DFT results

Sr7PbO8 (Fm-3m) by r2SCAN+rVV10 → cell volume (Z = 4) 1090 Å³
Ni (R$\bar{3}$m) by HSE12s (remark: doubtful) → conventional cell volume (hexagonal axes) 111.3 Å³, number of atoms in the cell 9, volume per atom 12.37 Å³
NbMn$_{2}$Al (Fm$\bar{3}$m) by AM05 → unit cell volume (16 atoms) 207.6 Å³, volume per atom 12.98 Å³
ZrVN$_{2}$ (P4/mmm) by GGA-PBE (remark: not the ground state) → cell volume V 43.23 Å³, number of atoms in the cell 4
ScAlN2 (C2/m) by MACE-MPA-0 (machine-learned potential) → volume of the unit cell 241.0 Å³, number of atoms in the cell 24
TiTaGe (I4/mmm) by r2SCAN+SOC → conventional cell volume (12 atoms) 204.4 Å³
KVBr$_{5}$Cl (Imm2) by vdW-DF3-opt1 → unit-cell volume (16 atoms) 472.4 Å³
C$_{10}$H$_{6}$Ga$_{2}$F$_{4}$N$_{4}$ (C2/m) by r2SCAN+D3(BJ) → unit cell volume (Z = 2) 609.3 Å³
LaNiCuSi$_{2}$ (P4/nmm) by r²SCAN → cell volume V (Z = 2) 165.0 Å³
LaPt2B2C (I4/mmm) by PET-OMat-S (machine-learned potential) → unit cell volume (12 atoms) 163.1 Å³
CsNbBr$_{6}$ (R$\bar{3}$m) by HSEsol → unit-cell volume (hexagonal axes, Z = 3) 899.3 Å³
LiInTe2 (P3m1) by PW91 → conventional cell volume 135.7 Å³, number of formula units Z 1
HfCo3 (Pm-3m) by SCAN → volume of the unit cell 50.85 Å³, number of atoms in the cell 4
Lu$_{2}$O$_{3}$ (R$\bar{3}$c) by GGA-PBEsol → unit cell volume (hexagonal axes, 30 atoms) 405.0 Å³
Mg$_{6}$SeS$_{2}$Te$_{3}$ (P31m) by HSE → cell volume V 340.6 Å³, number of formula units Z 1
Y2Cu3As4 (I4/mmm) by r2SCAN+rVV10 → cell volume V 1274 Å³, number of formula units Z 8